DFT results

| compound | symmetry | method | result |
|---|---|---|---|
| CaLaZn2 | Fm-3m | BLYP | unit cell volume (16 atoms) 431.6 Å³; volume per atom 26.98 Å³ |
| Zn4SnO5 | R-3m | r2SCAN+rVV10 | unit cell volume (hexagonal axes, Z = 3) 354.3 Å³; volume per atom 11.81 Å³ |
| CoNi2PtRu2 | P4mm | PET-OMat-S (machine-learned potential) | conventional cell volume (Z = 1) 75.55 Å³ |
| CoLi3Ni4O8 | C2/m | DFT (r2SCAN) | cell volume 270.1 Å³; number of formula units Z 2 |
| cristobalite-type AsBO4 | I-4 | PET-OMat-S (machine-learned potential) | conventional cell volume (Z = 2) 144.4 Å³ |
| GeTi | Fm-3m | MACE-MPA-0 (machine-learned potential) | volume of the conventional unit cell (Z = 4) 135.7 Å³ |
| Hf10La6S20Se6Tl | C2/m | DFT (r2SCAN) | unit cell volume (Z = 2) 2153 Å³ |
| Cs4S5Sb2 | C2 | r2SCAN+rVV10 | cell volume V 841.7 Å³; number of atoms in the cell 22 |